SCAN+rVV10 gives MoGeO4 (space group Pmmm) (remark: another spin order may be lower) a M_tot per f.u. of 1.27 μ_B.
r2SCAN gives ZrTi3Bi2 (space group C2/m, #12) a M_tot per f.u. of 0.00 μ_B.
HSE06+D3 gives Y11ScIn12S36 (space group Pm, #6) a M_tot per f.u. of 0.00 μ_B.
HSE06 predicts that Co2Ag (space group I4/mmm, #139) (remark: another spin order may be lower) has a M_tot per f.u. of 3.91 μ_B.
r2SCAN predicts that PtPb2 (space group Fm-3m, #225) has a M_tot per f.u. of 0.00 μ_B.
r2SCAN predicts that Cu2P2SeS (space group P21/m, #11) has a M_tot per f.u. of 0.00 μ_B.
r²SCAN+U predicts that Li4Cr2Si3O10 (space group C2/c) has a M_tot per f.u. of 0.00 μ_B.
r²SCAN+rVV10 gives ErInF6 (space group Fm-3m, #225) (remark: 4f moments left out) a M_tot per f.u. of 0.00 μ_B.
r2SCAN gives Li3SmTl4 (space group P4/mmm, #123) (remark: 4f moments left out) a M_tot per f.u. of 0.00 μ_B.
r2SCAN predicts that Ba5Sr (space group Cmmm, #65) has a M_tot per f.u. of 1.0 μ_B.
r2SCAN gives Y2Zn17 (space group R-3m, #166) a M_tot per f.u. of 0.00 μ_B.
HSEsol gives CsLuHgTe3 (space group Cmcm, #63) a M_tot per f.u. of 0.00 μ_B.